{"compound": "cubic Cu3FeS4", "space_group": "P-43m", "method": "r²SCAN", "mean on site force constant (Cu) [N/m]": 94, "mean on site force constant (Fe) [N/m]": 213, "mean on site force constant (S) [N/m]": 135}
{"compound": "FeAl", "space_group": "P4/mmm", "method": "r²SCAN", "mean on site force constant (Fe) [N/m]": 147, "mean on site force constant (Al) [N/m]": 147}
{"compound": "orthorhombic CaAl2S4", "space_group": "Fddd", "method": "r²SCAN", "mean on site force constant (Ca) [N/m]": 50, "mean on site force constant (Al) [N/m]": 214, "mean on site force constant (S) [N/m]": 149}
{"compound": "vacancy-ordered double perovskite Rb2TiCl6", "method": "r2SCAN+rVV10", "mean on site force constant (Rb) [N/m]": 24, "mean on site force constant (Ti) [N/m]": 208, "mean on site force constant (Cl) [N/m]": 75}
{"compound": "orthorhombic Ca3BiP", "space_group": "Pnma", "method": "r2SCAN+rVV10", "mean on site force constant (Ca) [N/m]": 70, "mean on site force constant (Bi) [N/m]": 59, "mean on site force constant (P) [N/m]": 119}
{"compound": "tetragonal K5La4Si4O16F", "space_group": "I-4", "method": "r²SCAN", "mean on site force constant (K) [N/m]": 58, "mean on site force constant (La) [N/m]": 192, "mean on site force constant (Si) [N/m]": 733, "mean on site force constant (O) [N/m]": 250, "mean on site force constant (F) [N/m]": 52}
{"compound": "monoclinic LiPrO2", "space_group": "P2_1/c", "method": "r²SCAN", "mean on site force constant (Li) [N/m]": 78, "mean on site force constant (Pr) [N/m]": 230, "mean on site force constant (O) [N/m]": 134}
{"compound": "NbBO4", "space_group": "I41/amd", "method": "r²SCAN", "mean on site force constant (Nb) [N/m]": 527, "mean on site force constant (B) [N/m]": 436, "mean on site force constant (O) [N/m]": 335}